First-principles data

[PET-OMATPES (a learned potential that was trained on r2SCAN), at its own relaxed structure and not DFT's] cubic Laves phase ZrCo₂: volume of the conventional unit cell = 335.0 Å³, number of formula units Z = 8